Simulation summary

Q: What does r2SCAN+rVV10 with HSE06 band edges give for F on Te's site in TlBiTe2 (R-3m) (remark: further charges may be stable)?
A: The (+/3-) CTL above the VBM is 0.58 eV and the (+/3-) CTL below the CBM is 0.09 eV.

Q: What does HSE give for a Ho vacancy (VHo) in PrHo$_{3}$S$_{6}$ (P2$_{1}$/m) (at (0.44, 0.25, 0.33) on a 2e lattice site) (remark: 4f levels left out)?
A: The (-/3-) CTL above the VBM is 1.10 eV and the (-/3-) CTL below the CBM is 0.69 eV.

Q: What does r2SCAN+rVV10 with HSE06 band edges give for a Cu vacancy (VCu) in BaCuScTe$_{2}$Se (Cmcm)?
A: The (0/-) CTL above the VBM is 0.01 eV and the (0/-) CTL below the CBM is 1.00 eV.

Task: estimate the r²SCAN result for Sb on Si's site in amorphous Na2Si2O5 (mean over sites) (remark: the same calculation in HSE06 failed its lab check; a learned potential made the glass).
Answer: (+/0) CTL above the VBM 1.57 eV, (0/-) CTL above the VBM 1.43 eV and (+/-) CTL above the VBM 1.50 eV

Q: What does r2SCAN with HSE06 band edges give for a Cu vacancy (VCu) in NdCuS$_{2}$ (P2$_{1}$/c) (remark: 4f levels left out)?
A: The (0/-) CTL above the VBM is 0.03 eV and the (0/-) CTL below the CBM is 2.04 eV.

Q: What does HSE give for interstitial H in AgSnO(AsO4) (C2/c)?
A: The (+/0) CTL above the VBM is 2.25 eV and the (+/0) CTL below the CBM is 0.04 eV.

Q: What does PBE0 give for S on O's site next to interstitial F in monoclinic HfO2 (P21/c) (remark: S_O–F_i(+3) can rearrange into a lower defect; S_O–F_i can rearrange into a lower defect; the host may rearrange around S_O–F_i(+3))?
A: The (3+/2+) CTL above the VBM is 1.89 eV.

Q: What does HSE give for La on the Nb site (LaNb) in Ca$_{2}$LaNbO$_{6}$ (R3) (remark: further charges may be stable)?
A: The (-/2-) CTL above the VBM is 0.98 eV and the (-/2-) CTL below the CBM is 4.34 eV.

Task: estimate the HSE result for a La interstitial ($\mathrm{La_{i}}$) in NaCl-type lanthanum phosphide (remark: further charges may be stable).
Answer: (3+/2+) CTL above the VBM 0.13 eV, (3+/2+) CTL below the CBM 0.00 eV, (2+/+) CTL above the VBM 0.13 eV, (2+/+) CTL below the CBM 0.00 eV, (+/0) CTL above the VBM 0.13 eV and (+/0) CTL below the CBM 0.00 eV

Q: What does r2SCAN+rVV10 with HSE06 band edges give for Pb on the Bi site (PbBi) in Bi$_{2}$Se$_{2}$S (Pnma) (4c (0.01, 0.25, 0.17))?
A: The (+/-) CTL above the VBM is 0.29 eV and the (+/-) CTL below the CBM is 1.25 eV.

Task: estimate the r2SCAN with HSE06 band edges result for Cd on the Na site (CdNa) in Na$_{6}$CdCl$_{8}$ (Fm$\bar{3}$m).
Answer: (+/0) CTL above the VBM 4.43 eV, (+/0) CTL below the CBM 1.17 eV, (0/-) CTL above the VBM 4.89 eV and (0/-) CTL below the CBM 0.71 eV

Task: estimate the DD-RSH-CAM result for an I vacancy (VI) in TaI$_{2}$Cl$_{2}$ (Immm) (4j site at (0.5, 0, 0.19)).
Answer: (2+/+) CTL above the VBM 0.44 eV, (2+/+) CTL below the CBM 2.19 eV, (+/0) CTL above the VBM 2.02 eV and (+/0) CTL below the CBM 0.61 eV

Task: estimate the r2SCAN+rVV10 with HSE06 band edges result for S vacancy in BiIn2GaS6 (P21/m) (site 2e at 0.01 0.25 0.78) (remark: further charges may be stable).
Answer: (2+/0) CTL above the VBM 1.43 eV, (2+/0) CTL below the CBM 1.29 eV, (0/2-) CTL above the VBM 2.12 eV and (0/2-) CTL below the CBM 0.60 eV

Task: estimate the DD-RSH-CAM result for interstitial Bi in Bi2Te2O5(TeO3)2 (P21/c).
Answer: (-/2-) CTL above the VBM 3.42 eV and (-/2-) CTL below the CBM 1.41 eV

Task: estimate the DD-RSH-CAM result for Li on the Sr site (LiSr) in SrCaTeSe (R3m) (remark: further charges may be stable).
Answer: (0/-) CTL above the VBM 0.37 eV and (0/-) CTL below the CBM 2.54 eV

Q: What does r2SCAN with HSE06 band edges give for Cu on the Sc site (CuSc) in CuScS$_{2}$ (P3m1) (remark: further charges may be stable)?
A: The (-/2-) CTL above the VBM is 0.35 eV and the (-/2-) CTL below the CBM is 1.54 eV.

Q: What does HSE give for a Ba vacancy (VBa) in BaZnPF (P4/nmm)?
A: The (0/-) CTL above the VBM is 0.05 eV, the (0/-) CTL below the CBM is 1.18 eV, the (-/2-) CTL above the VBM is 0.19 eV and the (-/2-) CTL below the CBM is 1.04 eV.

Q: What does HSE give for Cl on O's site next to Hf on Ga's site in beta-Ga2O3 (C2/m) (remark: the host may rearrange around Cl_O–Hf_Ga(0); at or just beyond a band edge in HSE06)?
A: The (2+/0) CTL above the VBM is 4.45 eV and the (2+/0) CTL below the CBM is -0.27 eV.

Q: What does HSE give for a calcium–fluorine divacancy (VCa–VF) in calcium fluoride (Fm$\bar{3}$m) (remark: the host may rearrange around v_Ca–v_F(+2); a lower state of v_Ca–v_F(+2) may be missing; the host may rearrange around v_Ca–v_F(+1))?
A: The (2+/+) CTL above the VBM is 0.49 eV and the (2+/+) CTL below the CBM is 8.96 eV.

Task: estimate the HSE result for F on the Te site (FTe) in Ba$_{2}$OTe (P4/nmm).
Answer: (+/0) CTL above the VBM 2.56 eV and (+/0) CTL below the CBM 0.05 eV

Q: What does HSE give for O on the N site (ON) in thorium nitride bromide (P4/nmm)?
A: The (+/0) CTL above the VBM is 3.60 eV and the (+/0) CTL below the CBM is 0.03 eV.

Q: What does HSE give for F on the Se site (FSe) in ordered W$_{0.5}$Mo$_{0.5}$Se$_{2}$ (P$\bar{6}$m2) (Wyckoff 2i, x = 2/3, y = 1/3, z = 0.37)?
A: The (+/0) CTL above the VBM is 0.42 eV and the (+/0) CTL below the CBM is 1.00 eV.

Q: What does DD-RSH-CAM give for Sr on the Ag site (SrAg) in AgCuIn$_{2}$S$_{4}$ (I$\bar{4}$2m)?
A: The (+/0) CTL above the VBM is 1.49 eV and the (+/0) CTL below the CBM is 0.01 eV.

Task: estimate the DD-RSH-CAM result for a S interstitial ($\mathrm{S_{i}}$) in ordered MgTe$_{0.75}$S$_{0.25}$ (Pmn2$_{1}$).
Answer: (+/0) CTL above the VBM 0.85 eV, (+/0) CTL below the CBM 3.18 eV, (0/2-) CTL above the VBM 2.52 eV and (0/2-) CTL below the CBM 1.51 eV